DFT results

compound	space group	system	functional	remark	total magnetic moment per atom [μB/atom]
orthorhombic Mn8Si	Cmcm, orthorhombic	-	r2SCAN	the magnetic order is undecided	0.0
Mg3WP4	P-1	-	r²SCAN+rVV10	-	0.0
Co2P	Pnma	-	r2SCAN	-	0.0
monoclinic Ba2CrNbS6	C2/m, monoclinic	-	r2SCAN	-	0.0
orthorhombic Nb2SiO5	Fdd2, orthorhombic	-	r2SCAN	-	0.0
monoclinic Sr3MgSn3	C2/m, monoclinic	-	r2SCAN	-	0.0
orthorhombic RbCu3Sc2Te5	Cmcm, orthorhombic	-	r2SCAN	-	0.0
orthorhombic Ti3SnC	Cmcm, orthorhombic	-	r2SCAN	-	0.0
trigonal Ba3U2VO9	P-3m1, trigonal	-	r²SCAN+U	-	0.0
monoclinic MgY2FeO6	C2/m, monoclinic	6 GPa	PBEsol+U+SOC	-	0.2
tetragonal CeFe2Ge2	I4/mmm, tetragonal	-	r2SCAN	-	1.2
WC-type CrC	P-6m2	-	r2SCAN	-	0.0
Ni2HfGa	P63/mmc	-	r2SCAN	-	0.0
Co5Ni5Pt2	C2/m	-	r2SCAN	-	1.2
monoclinic CuGaSi2	C2/m, monoclinic	-	r2SCAN	-	0.0
trigonal MnAs2O6	P-31m, trigonal	-	r²SCAN+U	-	0.0
Ru7Al2	P-3m1	-	LDA	-	0.1
monoclinic Sc2Cr4Co3C3	C2/c, monoclinic	-	r2SCAN	-	0.8
tetragonal NpRu2Si2	I4/mmm, tetragonal	-	r2SCAN	-	0.0
cubic CoRhZnGa	F-43m, cubic	-	r2SCAN	-	0.0
tetragonal Ba2MoO5	I4cm, tetragonal	-	r2SCAN	-	0.0
orthorhombic LaVAl2	Pmma, orthorhombic	-	r2SCAN	-	0.1
monoclinic Tb5Te6	C2/m, monoclinic	-	r²SCAN+rVV10	4f moments left out	0.0
tetragonal CoAg2Cu	P4/mmm, tetragonal	-	PBEsol	-	0.4
tetragonal TmCo2Ge2	I4/mmm, tetragonal	-	r2SCAN	4f moments left out	0.0
orthorhombic NbSi	Pnma, orthorhombic	-	r2SCAN	-	0.0
rhombohedral AlGeTe	R-3m, rhombohedral	-	r²SCANh	-	0.0
Mg3Ni2Mn3O8	C222	-	r²SCAN+U	the magnetic order is undecided	0.0
tetragonal PdNi2Zn	P4/mmm, tetragonal	-	PBEsol	-	0.3
monoclinic YScO2(O2)	C2/m, monoclinic	-	HSE06	-	0.0
Cr3Fe	Cmcm	-2.4% biaxial strain in the (001) plane, other dimensions held	MVS	doubtful	0.7
tetragonal FePd4Ni4	I4/mmm, tetragonal	under biaxial strain of -1.5% in the (110) plane	PBEsol	-	0.8